{"formula": "titanium molybdenum silicide TiMoSi", "sg": "Ima2", "xc": "vdW-DF3-opt1", "unit cell volume (12 atoms) [Å³]": 176.0}
{"formula": "cesium lead zinc sulfide Cs₂PbZn₂S₄", "sg": "C2/m", "xc": "r2SCAN", "volume of the conventional unit cell [Å³]": 502.0, "number of atoms in the cell": 18}